{"formula": "Ba2NiZn", "sg": "R3m", "xc": "SevenNet-0 (machine-learned potential)", "wavenumber of the lowest-lying optical phonon at the Brillouin zone centre (negative if imaginary) [1/cm]": 48.31}